With HSE06, we obtain for rhombohedral KSmTe2 in R-3m a undoped Seebeck coefficient (a, 900 K) of -37 μV/K and a undoped Seebeck coefficient (c, 900 K) of -776 μV/K.